Within MACE-MPA-0 (machine-learned potential), orthorhombic LaHfCoAu intermetallic (Amm2) is found to have a unit cell volume of 168.8 Å³ and a number of atoms in the cell of 8.

Within r2SCAN+SOC, orthorhombic indium gallium aluminum antimonide In2GaAl2Sb5 (Imm2) is found to have a unit cell volume (20 atoms) of 629.4 Å³.

cubic Ni7Ga intermetallic (Fm-3m) was studied in DFT (PBE), where its unit cell volume equals 358.1 Å³ and its number of atoms in the cell equals 32.

orthorhombic lutetium scandium ruthenium carbide Lu2ScRuC4 (Immm) was studied in r2SCAN meta-GGA, where its unit cell volume equals 198.6 Å³, its number of formula units Z equals 2 and its volume per atom equals 12.41 Å³.

Within r2SCAN meta-GGA, orthorhombic Na4OPtS2 (Pbam) is found to have a unit cell volume of 283.0 Å³ and a number of formula units Z of 2.

Pb3Sn3S2Te4 (P4mm) was studied in r2SCAN meta-GGA, where its unit cell volume (12 atoms) equals 378.3 Å³.

Within rev-vdW-DF2, 1T-SiTe2 (P-3m1) is found to have a unit cell volume (3 atoms) of 82.92 Å³.

orthorhombic V3IrRh intermetallic (Cmcm) was studied in PET-OMat-S (machine-learned potential), where its unit cell volume equals 276.8 Å³, its number of atoms in the cell equals 20 and its volume per atom equals 13.84 Å³.